Simulation summary

MoNiSi₄ (R-3m) by MACE-MPA-0 (machine-learned potential) (remark: doubtful: it relaxed to a cell whose proportions differ from the given one's by over 8%) => conventional cell volume (hexagonal axes) 255.2 Å³, number of atoms in the cell 18, volume per atom 14.18 Å³
TiSi (titanium monosilicide) (Cmmm) by MACE-MPA-0 (machine-learned potential) => conventional cell volume 57.73 Å³, number of formula units Z 2
La₂Br₃I₃ (P-6) by MACE-MPA-0 (machine-learned potential) => conventional cell volume 292.6 Å³, number of formula units Z 1
Li2TaNbO6 (C2/m) by PET-OMat-S (machine-learned potential) => conventional cell volume 511.3 Å³, number of formula units Z 4
ScBiO₄ (C2/c) by DFT-r2SCAN => conventional cell volume (24 atoms) 287.4 Å³
Cs₂AgGaF₆ (C2/m) by r2SCAN+rVV10 => conventional cell volume 698.4 Å³, number of formula units Z 4
Hf2SnSe6 (P-3m1) by rev-vdW-DF2 => conventional cell volume (9 atoms) 233.6 Å³, volume per atom 25.96 Å³
BaCu2S4 (P42/mnm) by DFT-r2SCAN => conventional cell volume 308.0 Å³, number of formula units Z 2
CaLa2GeN (P4/mmm) by DFT-r2SCAN => conventional cell volume 121.5 Å³, number of formula units Z 1
HfZrSb (Pnma) by DFT-r2SCAN => conventional cell volume (12 atoms) 267.4 Å³, volume per atom 22.28 Å³
In₄NSb₃ (P3m1) by DFT-r2SCAN => conventional cell volume (8 atoms) 240.0 Å³
Sr₂ZrTiO₆ (P4/mmm) by DFT-PBE => conventional cell volume 134.9 Å³, number of atoms in the cell 10
YAl₄N₅ (Immm) by DFT-PBE => conventional cell volume 197.6 Å³, number of formula units Z 2, volume per atom 9.882 Å³
Co₂WSi₃ (P-4m2) by DFT-PBEsol => conventional cell volume 79.95 Å³, number of formula units Z 1
CdAs (Pbca) by DFT-r2SCAN => conventional cell volume 383.2 Å³, number of formula units Z 8, volume per atom 23.95 Å³
In₃Al₃S₂Te₄ (Cm) by rev-vdW-DF2 => conventional cell volume 745.1 Å³, number of atoms in the cell 24, volume per atom 31.04 Å³